First-principles data

Calculations on hexagonal LaRhP (lanthanum rhodium phosphide) in P63/mmc with PBEsol with the coupling to phonons yield a linear specific heat coefficient of 17.29 mJ/(mol K²).

With r²SCAN+D4, we obtain for tetragonal CuScCl4 (copper scandium chloride) in I41/a a heat of formation of -1.75 eV per atom.

Calculations on triclinic Sr2Ge5S12 in P1 with hybrid DFT (HSE06) yield a calculated Eg^dir of 2.41 eV.

With DFT-PBE, we obtain for rhombohedral AlBAs2 in R3m a volume per atom of 18.7 Å³ per atom.

With r²SCAN+D4, we obtain for monoclinic Pt2Se5Br4 in P2/m a volume per atom of 25.5 Å³ per atom.

Calculations on antifluorite sodium monosulfide (-1% biaxial strain in the (001) plane) with HSE06@PBE yield a calculated bandgap energy of 3.54 eV.

With r²SCAN+rVV10, we obtain for RbAuSe2 in P2/m a G of 12 GPa and a Young modulus of 31 GPa.

Calculations on Si: the Si(001) surface with 3 P and 3 H added, and 2 Si removed, structure 47ea45 with DFT (r2SCAN) yield an energy referenced to the starting point of -0.91 eV.

Calculations on vacant four-coordinate lattice site next to La in HfO2 at a chemical potential offset Δμ(O) = −4.15 eV with VASP (PBEsol, Makov-Payne) (remark: Fermi level 2 eV below the conduction edge) yield an E^f of 2.65 eV.

Calculations on hexagonal LiH (lithium hydride) in P63/mmc (temperature: 600, bands: hse06, carriers: holes, doping: 20) with perturbation theory (r²SCAN) yield an electronic contribution to the dielectric constant as entered in AMSET of 3.7.

Calculations on an atomically thin sheet of monoclinic GeBiSbTe4 in Cm (2 layers) with rev-vdW-DF2 yield a cleavage energy Ecl of 0.41 J m-2.

With DFT (r2SCAN), we obtain for CuAl3 in I4/mmm a volume per atom of 14.7 Å³ per atom.